DFT results

| compound | symmetry | functional | remark | result |
|---|---|---|---|---|
| orthorhombic CaNi2AsN | Cmcm | r²SCAN | - | conventional cell volume 274.0 Å³; number of formula units Z 4 |
| tetragonal MoBe12 | I4/mmm | r²SCAN | - | conventional cell volume 218.1 Å³; number of atoms in the cell 26 |
| cubic MnIr7 | Fm-3m | SevenNet-0 (machine-learned potential) | not the ground state | volume of the unit cell (32 atoms) 457.2 Å³ |
| hexagonal Hf6FeSb2 | P-62m | MACE-MPA-0 (machine-learned potential) | - | cell volume V (9 atoms) 184.5 Å³; volume per atom 20.51 Å³ |
| orthorhombic ZrTi3S8 | Cmmm | PET-OMat-S (machine-learned potential) | - | unit cell volume 497.6 Å³; number of formula units Z 2 |
| monoclinic LaRh | P21/m | MACE-MPA-0 (machine-learned potential) | - | unit cell volume 96.14 Å³; number of formula units Z 2 |
| monoclinic InAlSb2 | Cm | MACE-MPA-0 (machine-learned potential) | - | volume of the conventional unit cell 211.1 Å³; number of formula units Z 2 |
| SrPbAlNbO6 | F-43m | r²SCAN | - | unit-cell volume 477.9 Å³; number of atoms in the cell 40 |
| orthorhombic TaIr3O8 | Cmmm | PBE | - | conventional cell volume (24 atoms) 271.8 Å³ |
| rhombohedral TiSn3S8 | R-3m | r²SCAN | - | volume of the conventional unit cell (hexagonal axes) 822.9 Å³; number of formula units Z 3 |
| ScRhNiCd | F-43m | LDA | - | unit cell volume (Z = 4) 237.4 Å³ |
| trigonal CdScZrF9 | P3m1 | r²SCAN | - | cell volume (Z = 1) 217.7 Å³; volume per atom 18.14 Å³ |
| tetragonal Ca2TiNbO6 | P4/mmm | MACE-MPA-0 (machine-learned potential) | - | unit cell volume (10 atoms) 125.3 Å³; volume per atom 12.53 Å³ |
| monoclinic MgCdSnSeS2 | Cm | HSE06 | - | unit cell volume (24 atoms) 524.0 Å³ |
| rhombohedral Cs6BeBi2Te | R-3m | r2SCAN+rVV10 | - | volume of the unit cell (hexagonal axes, Z = 3) 1601 Å³; volume per atom 53.36 Å³ |
| tetragonal ScSn2 | I41/amd | r²SCAN | - | volume of the conventional unit cell 564.7 Å³; number of formula units Z 8 |